At the r2SCAN0 level, barium carbonate (BaCO3) (space group R3m) shows a unit cell volume (hexagonal axes, Z = 3) of 222.9 Å³ and a volume per atom of 14.86 Å³. According to r2SCAN+rVV10, Ba3Zr2S7 (space group Pnma) has a unit cell volume (Z = 4) of 1266 Å³. According to DFT-PBE, Ruddlesden–Popper bilayer strontium ruthenate (space group I4/mmm) has a unit cell volume of 322.9 Å³ and a number of atoms in the cell of 24. At the DFT-r2SCAN level, FeNbP (space group P21/m) shows a conventional cell volume of 231.8 Å³, a number of atoms in the cell of 18 and a volume per atom of 12.88 Å³. At the DFT-PBE level, Cr2CdO5 (space group P-1) shows a volume of the conventional unit cell (Z = 2) of 190.9 Å³. According to MACE-MPA-0 (machine-learned potential), CoInF6 (space group R-3) has a unit cell volume (hexagonal axes, 24 atoms) of 366.8 Å³. At the revTPSS level, wurtzite aluminum antimonide (space group P63mc) shows a unit cell volume (Z = 2) of 118.0 Å³. At the PET-OMat-S+D3(BJ) (machine-learned potential) level, HfSi2O6 (space group C222) shows a unit cell volume of 306.1 Å³, a number of atoms in the cell of 18 and a volume per atom of 17.01 Å³. According to DFT-r2SCAN, PtRe2C (space group R-3m) has a volume of the conventional unit cell (hexagonal axes) of 300.2 Å³ and a number of formula units Z of 6. According to rev-vdW-DF2, scheelite-type calcium molybdate (space group I41/a) has a unit cell volume of 311.8 Å³ and a number of formula units Z of 4. According to DFT-r2SCAN, RuKFr2F6 (space group Fm-3m) has a unit cell volume of 776.0 Å³ and a number of atoms in the cell of 40. According to PET-OMAD-S (machine-learned potential), InScS2 (space group R3m) has a unit cell volume (hexagonal axes) of 258.3 Å³ and a number of formula units Z of 3.